Calculated properties

Gd₃O₂Cl₅ (No. 11) by r2SCAN+rVV10 → mean atomic volume 19.6 Å³ per atom